In experiments on Sc2O3 (Ia-3), the electronic permittivity is 4 (from n squared). In experiments on Sc2O3 (phase not stated), the refractive index is 1.994 (at 589 nm, only one index listed). DFT-r2SCAN gives Sc2O3 (R-3) a softest optical mode frequency at q = 0 (negative if unstable) of 194.9 1/cm, a one-third of the trace of the high-frequency dielectric tensor of 4.190, a directionally averaged long-wavelength refractive index of 2.047 and a linear birefringence (e-ray index minus o-ray index) of -0.131.

AM05 predicts that Mg2AlNbO6 (Fm-3m) (remark: doubtful) has a hole effective mass (harmonic mean over directions) of 1.424 m0.

WC gives HfNb2Au9 (P-3m1) a computed band-gap energy of 0.0 eV.

DFT-HSE06 gives Si_{P} in CaSnP2O8 (C2/m) (1 in every 6 substituted) a cell parameter a of 8.129 Å, a unit-cell parameter b of 5.305 Å, a lattice parameter c of 7.147 Å, a mean distance between the dopant and its 4 nearest neighbours of 1.626 Å and a lattice volume change on a per-atom basis of 0.349 %.

r2SCAN+U gives KV(HPO3)2 (Cmc21) a Pugh's ratio B/G of 1.88, a longitudinal speed of sound of 5.87 km/s, a S-wave velocity V_S of 3.27 km/s, an average acoustic velocity of 3.65 km/s, a Θ_D of 467 K and a κ_min of 1.3 W/(m·K).

DFT-r2SCAN predicts that ZnSiTeO6 (P-31c) (600 K) has a third-order anharmonic force in classically sampled thermal configurations as a percent of the harmonic force of 15, a Γ_4ph as a percentage of Γ_total for heat-carrying phonons of 18 and a Wigner coherence term as a percentage of total κ_L of 12.

AM05 predicts that theta-TaN has a near-Fermi-level density of states (DOS, window half-width ≈ 0.4 eV) of 0.063 states/eV per atom.

DFT-HSE06 gives the F_{O}–F_{O} pair in monoclinic ZrO2 (P21/c) a net spin moment at charge +2 of 0 μ_B and a net spin moment at charge +1 of 1 μ_B.

HSE06 + spin-orbit coupling predicts that NiRhAs (P4/nmm) has an intrinsic carrier density at 300 K of 1.5e+21 per cm³, an intrinsic carrier density at 600 K of 1.5e+21 per cm³ and an intrinsic carrier density at 900 K of 1.5e+21 per cm³.

r2SCAN+rVV10 gives KTaSe3 (P63mc) a density of states at the Fermi energy including spin-orbit interaction of 0.11 per eV per atom.

r2SCAN with HSE06 band edges gives Hf_{i} in ordered Hf0.75Zr0.25O2 (P1) (remark: further charges may be stable) a free-to-bound emission linewidth at 300 K (hole capture in charge state +3) of 0.70 eV.

DFT-r2SCAN predicts that La2NiIr3Si4 (P-4m2) has a main component V_zz of the EFG tensor at La of 7.47 ×10²¹ V/m², an EFG asymmetry parameter η at the La site of 0.43, an absolute value of the nuclear quadrupole coupling constant of lanthanum of 37.2 MHz, a highest nuclear quadrupole resonance frequency of lanthanum of 7.83 MHz, a main component V_zz of the EFG tensor at Ni of -3.86 ×10²¹ V/m² and an EFG asymmetry parameter η at the Ni site of 0.00.

PET-OMAD-S (machine-learned potential) gives Tl2SbBi (I-42d) a softest optical mode frequency at q = 0 (negative if unstable) of 15.43 1/cm.

vdW-DF-cx gives vacancy-ordered double perovskite Cs2SnBr6 (Fm-3m) an E_form of -1.3 eV atom⁻¹.

DFT-r2SCAN predicts that Tl2GaPaF8 (I-4m2) has an in-plane electron effective mass m*_ab of 37 m0 and an electron effective mass along c of 47 m0.

DFT-r2SCAN gives Rb2UO4 (I4/mmm) an ε(0) of 11.

r2SCAN+rVV10 predicts that Cs2KYbBr6 (Fm-3m) has a volume of 39 Å³ per atom.

r2SCAN+rVV10 gives glassy Te0.49As0.4Ge0.11 (remark: a learned potential made the glass) a ρ of 5.27 g/cm³.

DFT-r2SCAN gives ordered Ba0.75Sr0.25Au (Im-3m) a bulk modulus K of 38 GPa.

HISS gives ordered Mg0.5Zn0.5S (I-42d) (+3% strain applied along the [110] axis) a computed band-gap energy of 4.4 eV.

DFT-HSE06 predicts that BeAl2SiN4 (Pc) has a computed band-gap energy of 6.4 eV.

r2SCAN+U and HSE06 predicts that Tm2V2O7 pyrochlore has a frequency of the highest polar LO mode of 747 1/cm.

DFT-r2SCAN gives MgCu3Zn3 (P63/m) an interband ε_2 at 0.5 eV of 81, an interband ε_2 at 0.75 eV of 62, an interband ε_2 at 1 eV of 38, an interband ε_2 at 1.25 eV of 18, an interband ε_2 at 1.5 eV of 11 and an interband ε_2 at 2 eV of 6.1.

DFT-r2SCAN predicts that CaCu4P3 (P4/mmm) has an interband ε_2 at 3 eV of 15 and an interband ε_2 at 5 eV of 8.6.